According to r2SCAN+rVV10, HfZrBi$_{4}$ in I422, No. 97 has a convex hull distance ΔE$_{hull}$ of 3 meV per atom, an E$_{coh}$ of 4.11 eV/atom, a DOS(E$_{F}$) of 0.23 per eV per atom, a Sommerfeld parameter γ from the bare DOS at E$_{F}$ of 3.24 mJ/(mol K²), a ρ$_{calc}$ of 11.73 g/cm³ and a formation enthalpy with spin-orbit coupling of -0.259 eV/atom. According to r2SCAN, Hf$_{3}$ZrAu$_{2}$ in P4mm, No. 99 has a convex hull distance ΔE$_{hull}$ of 1 meV per atom, an E$_{coh}$ of 5.73 eV/atom, a DOS(E$_{F}$) of 0.33 per eV per atom, a Sommerfeld parameter γ from the bare DOS at E$_{F}$ of 4.68 mJ/(mol K²), a ρ$_{calc}$ of 13.77 g/cm³ and a formation enthalpy with spin-orbit coupling of -0.479 eV/atom. At the r2SCAN level, LaZnAl in Imma shows a convex hull distance ΔE$_{hull}$ of 27 meV per atom, an E$_{coh}$ of 3.45 eV/atom, a DOS(E$_{F}$) of 0.55 per eV per atom, a Sommerfeld parameter γ from the bare DOS at E$_{F}$ of 3.87 mJ/(mol K²) and a ρ$_{calc}$ of 5.94 g/cm³. According to r2SCAN, CuAu$_{14}$Al in Amm2, No. 38 has a convex hull distance ΔE$_{hull}$ of 28 meV per atom, an E$_{coh}$ of 3.51 eV/atom, a DOS(E$_{F}$) of 0.29 per eV per atom, a Sommerfeld parameter γ from the bare DOS at E$_{F}$ of 11.0 mJ/(mol K²), a ρ$_{calc}$ of 17.32 g/cm³ and a formation enthalpy with spin-orbit coupling of -0.053 eV/atom. According to r2SCAN, Ba2LaPdO6 in Fm-3m has a convex hull distance ΔE$_{hull}$ of 58 meV per atom, an E$_{coh}$ of 5.21 eV/atom, a DOS(E$_{F}$) of 0.55 per eV per atom, a Sommerfeld parameter γ from the bare DOS at E$_{F}$ of 13.1 mJ/(mol K²) and a ρ$_{calc}$ of 6.52 g/cm³. At the r2SCAN level, Mo$_{2}$Ir$_{3}$B$_{5}$ in Imm2, No. 44 shows a convex hull distance ΔE$_{hull}$ of 0.0 meV per atom, an E$_{coh}$ of 6.76 eV/atom, a DOS(E$_{F}$) of 0.31 per eV per atom, a Sommerfeld parameter γ from the bare DOS at E$_{F}$ of 7.3 mJ/(mol K²), a ρ$_{calc}$ of 12.88 g/cm³ and a formation enthalpy with spin-orbit coupling of -0.392 eV/atom. At the r2SCAN level, Rh$_{5}$IrGa$_{6}$ in Immm, No. 71 shows a convex hull distance ΔE$_{hull}$ of 0.0 meV per atom, an E$_{coh}$ of 4.96 eV/atom, a DOS(E$_{F}$) of 0.36 per eV per atom, a Sommerfeld parameter γ from the bare DOS at E$_{F}$ of 10.2 mJ/(mol K²), a ρ$_{calc}$ of 11.46 g/cm³ and a formation enthalpy with spin-orbit coupling of -0.674 eV/atom. At the r2SCAN level, YCu$_{2}$F$_{6}$ in C2/m, No. 12 shows a convex hull distance ΔE$_{hull}$ of 120 meV per atom, an E$_{coh}$ of 4.70 eV/atom, a DOS(E$_{F}$) of 0.36 per eV per atom, a Sommerfeld parameter γ from the bare DOS at E$_{F}$ of 7.56 mJ/(mol K²) and a ρ$_{calc}$ of 4.50 g/cm³. At the r2SCAN level, HfTi2N4 in Cmcm shows a convex hull distance ΔE$_{hull}$ of 27 meV per atom, an E$_{coh}$ of 6.72 eV/atom, a DOS(E$_{F}$) of 0.06 per eV per atom, a Sommerfeld parameter γ from the bare DOS at E$_{F}$ of 0.91 mJ/(mol K²), a ρ$_{calc}$ of 7.62 g/cm³ and a formation enthalpy with spin-orbit coupling of -1.734 eV/atom. According to r2SCAN+rVV10, BiInS$_{2}$ in C2/m, No. 12 has a convex hull distance ΔE$_{hull}$ of 32 meV per atom, an E$_{coh}$ of 3.39 eV/atom, a DOS(E$_{F}$) of 0.03 per eV per atom, a Sommerfeld parameter γ from the bare DOS at E$_{F}$ of 0.28 mJ/(mol K²), a ρ$_{calc}$ of 6.05 g/cm³ and a formation enthalpy with spin-orbit coupling of -0.529 eV/atom. According to r2SCAN, WCoNi in Imm2, No. 44 has a convex hull distance ΔE$_{hull}$ of 99 meV per atom, an E$_{coh}$ of 5.71 eV/atom, a DOS(E$_{F}$) of 0.29 per eV per atom, a Sommerfeld parameter γ from the bare DOS at E$_{F}$ of 2.01 mJ/(mol K²), a ρ$_{calc}$ of 13.61 g/cm³ and a formation enthalpy with spin-orbit coupling of 0.078 eV/atom. According to r2SCAN, Zr$_{2}$MnFe$_{3}$ in R-3m, No. 166 has a convex hull distance ΔE$_{hull}$ of 5 meV per atom, an E$_{coh}$ of 4.95 eV/atom, a DOS(E$_{F}$) of 0.34 per eV per atom, a Sommerfeld parameter γ from the bare DOS at E$_{F}$ of 4.74 mJ/(mol K²) and a ρ$_{calc}$ of 7.41 g/cm³. At the r2SCAN level, Ti6Rh5Ge in Immm shows a convex hull distance ΔE$_{hull}$ of 90 meV per atom, an E$_{coh}$ of 5.66 eV/atom, a DOS(E$_{F}$) of 0.74 per eV per atom, a Sommerfeld parameter γ from the bare DOS at E$_{F}$ of 21.0 mJ/(mol K²) and a ρ$_{calc}$ of 8.17 g/cm³. According to r2SCAN, ZrZn$_{11}$ in I4$_{1}$/amd, No. 141 has a convex hull distance ΔE$_{hull}$ of 45 meV per atom, an E$_{coh}$ of 1.94 eV/atom, a DOS(E$_{F}$) of 0.23 per eV per atom, a Sommerfeld parameter γ from the bare DOS at E$_{F}$ of 6.6 mJ/(mol K²) and a ρ$_{calc}$ of 7.64 g/cm³. At the r2SCAN level, Nb$_{5}$Ru$_{6}$Al in Immm, No. 71 shows a convex hull distance ΔE$_{hull}$ of 65 meV per atom, an E$_{coh}$ of 6.52 eV/atom, a DOS(E$_{F}$) of 0.76 per eV per atom, a Sommerfeld parameter γ from the bare DOS at E$_{F}$ of 21.4 mJ/(mol K²) and a ρ$_{calc}$ of 9.89 g/cm³. At the r2SCAN+rVV10 level, La$_{5}$AgTe$_{4}$ in Immm, No. 71 shows a convex hull distance ΔE$_{hull}$ of 31 meV per atom, an E$_{coh}$ of 4.92 eV/atom, a DOS(E$_{F}$) of 0.64 per eV per atom, a Sommerfeld parameter γ from the bare DOS at E$_{F}$ of 15.0 mJ/(mol K²), a ρ$_{calc}$ of 6.56 g/cm³ and a formation enthalpy with spin-orbit coupling of -1.487 eV/atom.